MACE-MPA-0 (machine-learned potential) run on Mg4ZnHgO6 [C2/m, no. 12] finished: bulk modulus = 138 GPa
DFT-LDA run on Rb2InH5 [P4/mmm] finished: bulk modulus = 20 GPa
r²SCAN run on Na2Cu(NO3)4 [P2_1/c, no. 14] finished: bulk modulus = 24 GPa
GGA-PBEsol run on TaNbSn4 [I422] finished: bulk modulus = 110 GPa
PBE0 run on rock salt NaF finished: bulk modulus = 50 GPa [expt.: bulk modulus = 48.53 GPa (NaCl structure, 298 K, from single-crystal elastic constants)]
r²SCAN run on Mo5Ru3Al2 [P4/mmm, no. 123] finished: bulk modulus = 250 GPa
r²SCAN run on ordered Zr0.9375Ti0.0625O2 [P1, no. 1] finished: bulk modulus = 186 GPa
r²SCAN run on ordered Ti2Mn3Ge0.5Si0.5 [P-3m1, no. 164] finished: bulk modulus = 102 GPa